DFT results

[HSE12s] tetragonal Pt2CuGa (#123): lowest Γ-point phonon frequency excluding acoustic modes (imaginary reported as negative) = 96.96 cm⁻¹
[DFT-r2SCAN] tetragonal SrFeCoSi2 (#119): imaginary part of the interband dielectric function at 3 eV = 11, imaginary part of the interband dielectric function at 5 eV = 6.9
[DFT-r2SCAN] rhombohedral V2GaC (#166): E_f = -0.54 eV/atom
[r2SCAN+rVV10] TcMn3Po4 (Pban): crystal density = 7.71 g cm⁻³, formation energy ΔEcp relative to the most competing phases = 178 meV atom⁻¹, E_coh per atom = 3.43 eV/atom